Calculated properties

r²SCAN+rVV10 gives Zr3Al (space group Pm-3m) (partner: Zn(0001)) a Wad on Zn(0001) (r²SCAN+rVV10) of 2.85 J m-2 and a wetting ratio with the zinc (0001) surface calculated using r2SCAN with the rVV10 van der Waals correction of 2.40.